Simulation summary

Calculations on Li₂PbO₃(010) (space group C2/c, monoclinic) (thickness t = 9.3 Å) with r2SCAN yield a conduction band minimum below the vacuum level of 4.04 eV.
Experiment gives the (111) surface of C (Fd-3m) a surface electron affinity of -1.3 eV (diamond, (111) face, hydrogen-terminated surface). Calculations on a (111) slab of diamond (C) (outermost layer C, subsurface C, from the bulk band edges) with HSE06 yield a conduction band minimum below the vacuum level of 2.35 eV.
Calculations on the (100) surface of BaDy2PdO5 (space group P4/mbm) (ending in Dy over 2 O, from the bulk band edges) with HSE06 (remark: 4f levels left out) yield a conduction band minimum below the vacuum level of -0.11 eV.
With r2SCAN, we obtain for Al₂Se₃(110) (space group Imm2, orthorhombic) (thickness t = 10.9 Å) a conduction band minimum below the vacuum level of 3.95 eV.
Calculations on Cu₂CdGeTe₄(101) (space group I-42m, tetragonal) (outermost layer a half layer of Cd, subsurface Te, from the bulk band edges) with HSE06 yield a conduction band minimum below the vacuum level of 4.43 eV.
Calculations on BaZn(CN₂)₂(010) (space group Pbca, orthorhombic) (outermost layer N, subsurface Ba, from the bulk band edges) with HSE06 yield a conduction band minimum below the vacuum level of 0.29 eV.
Calculations on Ni₂Ge(BO₃)₂(0001) (space group R-3, rhombohedral) (outermost layer a half layer of Ge, subsurface BO₃, from the bulk band edges) with HSE06 yield a conduction band minimum below the vacuum level of 2.11 eV.
With HSE06, we obtain for CrP₃O₉(001) (space group P2₁/c, monoclinic) (outermost layer O (out of 3 O), subsurface CrO (out of CrO₃), O, O, P, P, a half layer of O, O, O (out of CrO₂), 2 O (out of 3 O) and P, from the bulk band edges) a conduction band minimum below the vacuum level of 2.93 eV.
Calculations on orthorhombic CrVO₄(112) (space group Cmcm, orthorhombic) (outermost layer 2 O, subsurface O, from the bulk band edges) with HSE06 yield a conduction band minimum below the vacuum level of 4.65 eV.
With r2SCAN, we obtain for a (001) slab of BaVO₂(AsO₄) (space group P2₁/c, monoclinic) (outermost layer O, subsurface BaV, from the bulk band edges) a conduction band minimum below the vacuum level of 4.49 eV.
With r2SCAN+rVV10, we obtain for RaSr₂F₆(100) (space group I4/mmm, tetragonal) (thickness t = 6.3 Å) a conduction band minimum below the vacuum level of 0.65 eV.
With HSE06, we obtain for BaZnMnF₆(10-11) (space group P312, trigonal) (outermost layer F, subsurface F and Zn, from the bulk band edges) a conduction band minimum below the vacuum level of 2.02 eV.